Simulation summary

At the r²SCAN+rVV10 level, Mg₃BiN in #194 shows a unit-cell volume (30 atoms) of 516.9 Å³.

According to AM05, rock-salt ZrN in #225 has a unit-cell volume of 94.59 Å³ and a number of atoms in the cell of 8.

According to PBE+U, ZnGeVO₄ in #62 has a unit-cell volume of 336.3 Å³ and a number of atoms in the cell of 28.

At the AM05 level, Sr6N2OF3 in C2/m shows a unit-cell volume (Z = 2) of 445.1 Å³ and a volume per atom of 18.55 Å³.

According to PET-OMat-S (machine-learned potential), antiperovskite La3InN in Pm-3m has a unit-cell volume of 135.9 Å³ and a number of atoms in the cell of 5.

According to PBEsol, Ba₂N₂Cl in #15 has a unit-cell volume of 452.2 Å³ and a number of atoms in the cell of 20.

According to PBE, LaScAl2O6 in Imm2 has a unit-cell volume (Z = 2) of 209.7 Å³.

At the PET-OMAD-S (machine-learned potential) level, Zr₂Al₃C₄ in #194 shows a unit-cell volume of 213.3 Å³, a number of formula units Z of 2 and a volume per atom of 11.85 Å³.

According to MACE-MPA-0 (machine-learned potential), CaZrO₃ in #127 has a unit-cell volume of 136.8 Å³, a number of atoms in the cell of 10 and a volume per atom of 13.68 Å³.

At the PBEsol level, rutile-type RuO₂ shows a unit-cell volume of 61.72 Å³, a number of formula units Z of 2 and a volume per atom of 10.29 Å³.

At the PET-MAD-S 1.6+D3(BJ) (machine-learned potential) level, Cd₃S₂Se in #146 shows a unit-cell volume (hexagonal axes) of 936.8 Å³ and a number of atoms in the cell of 36.

According to r²SCAN+rVV10, C₃H₈N₂O in #14 has a unit-cell volume of 455.8 Å³ and a number of formula units Z of 4.

At the r2SCAN level, Al₂N in #31 shows a unit-cell volume (78 atoms) of 977.3 Å³.

At the rev-vdW-DF2 level, MoWS₄ in #187 shows a unit-cell volume of 107.5 Å³, a number of formula units Z of 1 and a volume per atom of 17.91 Å³.

According to r²SCAN-L, epsilon-Ti2N in P42/mnm has a unit-cell volume of 73.99 Å³ and a number of atoms in the cell of 6.

At the PBEsol level, Ti₂InC MAX phase shows a unit-cell volume of 117.4 Å³ and a number of atoms in the cell of 8.